{"compound": "IrLu₆O₁₂", "space_group": "R-3", "method": "r2SCAN", "average phonon frequency of the Lu atoms [1/cm]": 135, "average phonon frequency of the Ir atoms [1/cm]": 202, "average phonon frequency of the O atoms [1/cm]": 433}
{"compound": "La₃Sb₅O₁₂", "space_group": "I-43m", "method": "r2SCAN", "average phonon frequency of the La atoms [1/cm]": 136, "average phonon frequency of the Sb atoms [1/cm]": 162, "average phonon frequency of the O atoms [1/cm]": 379}
{"compound": "NiSrGe₂", "space_group": "Cmcm", "method": "r2SCAN", "average phonon frequency of the Sr atoms [1/cm]": 127, "average phonon frequency of the Ni atoms [1/cm]": 168, "average phonon frequency of the Ge atoms [1/cm]": 146}
{"compound": "half-Heusler BiPtSc", "method": "r2SCAN", "average phonon frequency of the Sc atoms [1/cm]": 205, "average phonon frequency of the Pt atoms [1/cm]": 101, "average phonon frequency of the Bi atoms [1/cm]": 106}
{"compound": "Pb2HgCrO6", "space_group": "P-1", "method": "r2SCAN+rVV10", "average phonon frequency of the Pb atoms [1/cm]": 82, "average phonon frequency of the Hg atoms [1/cm]": 98, "average phonon frequency of the Cr atoms [1/cm]": 440, "average phonon frequency of the O atoms [1/cm]": 399}
{"compound": "TlNdMo2O8", "space_group": "P4/nnc", "method": "r2SCAN", "average phonon frequency of the Tl atoms [1/cm]": 37, "average phonon frequency of the Nd atoms [1/cm]": 135, "average phonon frequency of the Mo atoms [1/cm]": 291, "average phonon frequency of the O atoms [1/cm]": 425}
{"compound": "PdGeSeS₂", "space_group": "C2/m", "method": "r2SCAN+rVV10", "average phonon frequency of the Pd atoms [1/cm]": 151, "average phonon frequency of the Ge atoms [1/cm]": 203, "average phonon frequency of the Se atoms [1/cm]": 170, "average phonon frequency of the S atoms [1/cm]": 264}
{"compound": "Ga₂PbO₄", "space_group": "Ama2", "method": "r2SCAN", "average phonon frequency of the Pb atoms [1/cm]": 80, "average phonon frequency of the Ga atoms [1/cm]": 251, "average phonon frequency of the O atoms [1/cm]": 438}